When boron substituting for oxygen (BO) in cubic scandia is calculated with DD-RSH-CAM, the (+3/+2) triple donor level above the valence band is 4.75 eV, the (+3/+2) triple donor level below the conduction band is 2.54 eV, the (0/-1) acceptor level above the valence band is 5.27 eV, the (0/-1) acceptor level below the conduction band is 2.02 eV, the (-1/-3) transition level above the valence band is 6.31 eV and the (-1/-3) transition level below the conduction band is 0.98 eV.
We ran r2SCAN with HSE06 band edges on silicon substituting for vanadium (Si_V) in aluminium vanadate in #82 (remark: further charges may be stable) and found that its (0/-1) acceptor level above the valence band is 2.44 eV and its (0/-1) acceptor level below the conduction band is 2.58 eV.
We ran DFT-HSE06 on boron substituting for aluminum (BAl) in O62.5Al25Hf12.5 glass (⟨…⟩ over sites) (remark: this method failed its lab check; a learned potential made the glass; the carrier often lies away from the defect) and found that its (+1/0) donor level above the valence band is 0.77 eV, its (+1/0) donor level below the conduction band is 4.96 eV, its (0/-1) acceptor level above the valence band is 5.25 eV and its (0/-1) acceptor level below the conduction band is 0.48 eV.
When Eu on Tm's site in TmOI in P4/nmm is calculated with DFT-HSE06 (remark: 4f levels left out), the (0/-1) acceptor level above the valence band is 2.00 eV and the (0/-1) acceptor level below the conduction band is 2.28 eV.